Computed values

HSE06 run on tetragonal InK2Te4Tl in I-4, no. 82 finished: total magnetic moment = 0.00 μB per formula unit
WC run on tetragonal Ba2FeO6Ta in P4/mmm, no. 123 (remark: not the ground state) finished: total magnetic moment = 4.28 μB per formula unit
r²SCAN run on tetragonal Ag2F6Rh in P42/mnm, no. 136 finished: total magnetic moment = 1.00 μB per formula unit
r²SCAN run on Fe2Pt2Ni3 in I4/mmm (remark: another spin order may be lower) finished: total magnetic moment = 8.71 μB per formula unit
r2SCAN+U run on rhombohedral F6NbV in R-3, no. 148 finished: total magnetic moment = 3.00 μB per formula unit
r2SCAN+U run on Mg2FeO4 in Cmmm finished: total magnetic moment = 0.00 μB per formula unit
r²SCAN run on K2Ti2O5 in C2/m finished: total magnetic moment = 0.00 μB per formula unit
r²SCAN run on Ba7Zr6TiO21 in R-3 finished: total magnetic moment = 0.00 μB per formula unit
r2SCAN+rVV10 run on rhombohedral GeSb3Te6 in R-3m, no. 166 finished: total magnetic moment = 0.00 μB per formula unit
r2SCAN+rVV10 run on BaSrI4 in P2/m finished: total magnetic moment = 0.00 μB per formula unit
LDA run on orthorhombic FeN2 in Pnnm, no. 58 finished: total magnetic moment = 0.00 μB per formula unit
r2SCAN+rVV10 run on orthorhombic BeBr4Ga2 in P212121, no. 19 finished: total magnetic moment = 0.00 μB per formula unit
vdW-DF run on trigonal Ni2PtRu3 in P3m1, no. 156 (remark: another spin order may be lower) finished: total magnetic moment = 1.20 μB per formula unit
SCAN0 run on monoclinic O4Rb4Ru in C2/m, no. 12 (remark: other calculations of this phase find no net moment) finished: total magnetic moment = 2.00 μB per formula unit
PBE run on CuMg9O10 in P-3m1 finished: total magnetic moment = 1.0 μB per formula unit
r²SCAN run on orthorhombic Cu3Ge2Y in Cmcm, no. 63 finished: total magnetic moment = 0.00 μB per formula unit
r2SCAN+U run on spinel Cr2MgO4 finished: total magnetic moment = 0.00 μB per formula unit
r²SCAN run on SrCa3B16O28 in Pm finished: total magnetic moment = 0.00 μB per formula unit
r²SCAN run on rhombohedral GeLi2O6W in R3, no. 146 finished: total magnetic moment = 0.00 μB per formula unit
PBE run on LiBH4 in P3m1 finished: total magnetic moment = 0.00 μB per formula unit
r²SCAN run on tetragonal F16Rb3Rh4 in P-4m2, no. 115 finished: total magnetic moment = 1.00 μB per formula unit
r²SCAN run on triclinic Mn2Pd3Pt3 in P1, no. 1 finished: total magnetic moment = 0.00 μB per formula unit
r²SCAN run on tetragonal BaBi2Mn2 in I4/mmm, no. 139 finished: total magnetic moment = 0.00 μB per formula unit
r²SCAN run on cubic HgNTi3 in Pm-3m, no. 221 finished: total magnetic moment = 1.43 μB per formula unit